{"compound": "cubic ZrPtGe", "space_group": "F-43m, no. 216", "method": "r2SCAN", "unit cell volume [Å³]": 234.8, "number of formula units Z": 4}